Computed values

With r2SCAN, we obtain for MoZnN2 (P6_3mc) a volume of the conventional unit cell of 84.00 Å³ and a number of formula units Z of 2.
Calculations on CsFeF6 (R-3m) with PBEsol yield a volume of the conventional unit cell (hexagonal axes) of 416.4 Å³ and a number of formula units Z of 3.
Calculations on Zn2HgCdS4 (C2) with N12 yield a volume of the conventional unit cell of 351.7 Å³ and a number of atoms in the cell of 16.
Calculations on Zr2HfN3 (P-3m1) with PET-OMat-S (machine-learned potential) yield a volume of the conventional unit cell of 71.88 Å³ and a number of atoms in the cell of 6.
Calculations on FeCs2I4 (P2_1/m) with r²SCAN+U+rVV10 yield a volume of the conventional unit cell of 637.7 Å³ and a number of formula units Z of 2.
Calculations on TiZr2N (Immm) with optPBE-vdW yield a volume of the conventional unit cell of 136.6 Å³ and a number of atoms in the cell of 8.
With BEEF-vdW, we obtain for Au2Nb5Ta3 (Amm2) a volume of the conventional unit cell of 363.4 Å³ and a number of formula units Z of 2.
Calculations on Pt8Ir (I4/mmm) with r2SCAN yield a volume of the conventional unit cell (Z = 2) of 273.1 Å³.